Computed values

tantalum metal (Ta) (#227) | r2SCAN+SOC | cell volume (24 atoms): 444.8 Å³
CaCdO2 (#166) | r2SCAN meta-GGA | cell volume V (hexagonal axes): 159.8 Å³ | number of formula units Z: 3 | volume per atom: 13.32 Å³
Cu3Ni (#166) | DFT (PBE) | unit-cell volume (hexagonal axes): 138.8 Å³ | number of formula units Z: 3
ordered Hg0.75Zn0.25 (#221) | PW91 | unit-cell volume: 95.85 Å³ | number of atoms in the cell: 4 | volume per atom: 23.96 Å³
Al8Ga2V (#2) | PET-OMAD-S (machine-learned potential) | cell volume: 172.5 Å³ | number of atoms in the cell: 11
Al4MnRh2 (#123) | DFT (PBEsol) | unit cell volume: 99.90 Å³ | number of atoms in the cell: 7
calcium gallate (CaGa2O4) (#13) | r2SCAN meta-GGA | unit-cell volume: 165.9 Å³ | number of formula units Z: 2
L10 FePt (#123) | PET-OMat-S (machine-learned potential) | unit cell volume (Z = 1): 27.97 Å³ | volume per atom: 13.99 Å³
manganese distannide (MnSn2) (#123) | PET-OMat-S (machine-learned potential) (remark: not the ground state) | conventional cell volume (3 atoms): 69.92 Å³
Mo3NbTa (#107) | AM05 | unit cell volume (Z = 2): 160.8 Å³
C6H7ClN2O2 (#2) | r2SCAN+rVV10 | unit-cell volume: 707.8 Å³ | number of formula units Z: 4
CaN3Y3 (#221) | r2SCAN meta-GGA | unit cell volume (7 atoms): 118.2 Å³
N2NbV (#156) | HSE06 hybrid DFT | unit cell volume: 46.23 Å³ | number of atoms in the cell: 4
barium hexafluorogermanate (BaGeF6) (#166) | DFT (PBE) | volume of the conventional unit cell (hexagonal axes, Z = 3): 350.2 Å³
KNaSe (Pnma) | WC | unit cell volume (12 atoms): 331.0 Å³ | volume per atom: 27.59 Å³
GeP15Pd48 (#8) | r2SCAN meta-GGA | unit cell volume: 1882 Å³ | number of atoms in the cell: 128